First-principles data

r²SCAN+SOC gives ZnCuSr2 (R3m, rhombohedral) a unit cell volume (hexagonal axes) of 393.6 Å³ and a number of formula units Z of 3. PBEsol gives β-magnesium silicide a unit cell volume of 253.1 Å³ and a number of formula units Z of 4. r2SCAN predicts that Cr4GaSc3Co4O16 (P2, monoclinic) has a cell volume (28 atoms) of 302.7 Å³. r2SCAN gives SnMgYb (P-62m, hexagonal) a unit cell volume (Z = 3) of 232.5 Å³. PBEsol predicts that In4PSb3 (P3m1, trigonal) has a unit-cell volume of 257.8 Å³ and a number of formula units Z of 1. r2SCAN gives Tm8C3S6 (P-31m, trigonal) a conventional cell volume (17 atoms) of 331.5 Å³ and a volume per atom of 19.50 Å³. r2SCAN predicts that PdRh2La2 (P4/mbm, tetragonal) has a volume of the conventional unit cell (10 atoms) of 217.4 Å³. PET-OMat-S (machine-learned potential) predicts that ZnGa2SnN4 (Pmm2) has a unit cell volume of 103.0 Å³ and a number of formula units Z of 1. r2SCAN gives Cu7Si2 (P-3m1, trigonal) a volume of the conventional unit cell (Z = 1) of 106.0 Å³. PET-MAD-S 1.6 (machine-learned potential) gives Y3Sc2Al2N7 (R-3m) a volume of the conventional unit cell (hexagonal axes, 42 atoms) of 497.2 Å³. r²SCAN+rVV10 predicts that Cs2LiLaBr6 (R-3m) has a volume of the unit cell (hexagonal axes) of 2120 Å³ and a number of formula units Z of 6. r2SCAN predicts that RuYBN (P4/nmm, tetragonal) has a cell volume V (8 atoms) of 100.8 Å³. LDA gives TaSiC2 (P63mc) a unit cell volume (8 atoms) of 95.56 Å³ and a volume per atom of 11.95 Å³. r²SCAN+rVV10 predicts that Ca2SrF6 (I4/mmm, tetragonal) has a unit cell volume of 254.5 Å³ and a number of formula units Z of 2. WC predicts that Hg3BiI3 (Pm) has a unit cell volume (7 atoms) of 271.9 Å³. PET-OMat-S (machine-learned potential) gives TiZrBa2O6 (P4/mmm, tetragonal) a unit cell volume of 142.0 Å³ and a number of atoms in the cell of 10. PBE+D3(BJ) gives W4S5Se3 (P3m1, trigonal) a unit cell volume (12 atoms) of 219.6 Å³. TM gives In2Al2AsSb3 (P-4m2) a cell volume V of 238.0 Å³ and a number of formula units Z of 1. r2SCAN predicts that MgPt9Al2 (P4/mmm) has a unit cell volume of 178.3 Å³ and a number of atoms in the cell of 12. r2SCAN predicts that SnZrS4 (P-4m2, tetragonal) has a unit-cell volume (Z = 4) of 571.4 Å³. PET-OMat-S (machine-learned potential) gives Sn3PO4F3 (R3, rhombohedral) a unit-cell volume (hexagonal axes, 33 atoms) of 620.2 Å³. PBE predicts that Nb2Li16N8O (R-3, rhombohedral) has a unit cell volume (hexagonal axes, Z = 3) of 786.2 Å³. r2SCAN predicts that CaMoO4 (I41/amd) has a unit-cell volume of 357.4 Å³, a number of atoms in the cell of 24 and a volume per atom of 14.89 Å³. r2SCAN gives InScS3 (Cmc21, orthorhombic) a unit-cell volume of 481.8 Å³ and a number of formula units Z of 4. PET-OMat-S+D3(BJ) (machine-learned potential) predicts that GaIn5Se6 (Cm, monoclinic) has a unit cell volume of 677.6 Å³ and a number of formula units Z of 2. PBE+D3(BJ) gives Pt3Ti2Se10 (P-3m1, trigonal) a unit cell volume of 308.5 Å³ and a number of formula units Z of 1. r²SCAN+U gives Sc2Co2O3Se2 (Immm, orthorhombic) a cell volume V (Z = 2) of 284.6 Å³ and a volume per atom of 15.81 Å³. r²SCAN+D3 gives RbPSe6 (Pca21, orthorhombic) a unit-cell volume (Z = 4) of 925.8 Å³. r²SCAN+rVV10 gives PbCa2SrTe4 (P4/mmm, tetragonal) a unit-cell volume (Z = 1) of 271.8 Å³. r²SCAN+rVV10 predicts that CuPtPd4Au2 (I4/mmm) has a cell volume V of 239.7 Å³ and a number of formula units Z of 2. PBEsol gives Pd2BaPAs (P4mm, tetragonal) a volume of the unit cell of 103.1 Å³ and a number of atoms in the cell of 5. PBE gives Mn2SbO6 (P42/mnm) a unit cell volume of 192.6 Å³ and a number of atoms in the cell of 18.